With r²SCAN, we obtain for KBaNb2O6 in Fm-3m a formation energy of -2.98 eV per atom.
Calculations on an InGaAlP3(010) slab in Cm (7.9 Å film) with GGA-PBE yield a surface electron affinity (EA) of 4.11 eV.
Calculations on Na2SrTa2O7 in I4mm with r²SCAN yield an average volume per atom of 13.3 Å^3/atom.
With r²SCAN, we obtain for Rb2Pt3Se4 in Fmmm a formation energy of -0.80 eV per atom.
With PBEsol with the coupling to phonons, we obtain for LuGa2 in Imma a γ of 4.45 mJ/(mol K²).
With r²SCAN, we obtain for BeB2C in R-3m a magnetization M of 0.00 μB per atom.
Calculations on Li3CuCl4 in P-43m with DD-r2SCANH with spin-orbit coupling yield a calculated electronic band gap of 6.60 eV.
Calculations on SnP2Se2S4 in P1 with rev-vdW-DF2 yield a magnetization M of 0.00 μB per atom.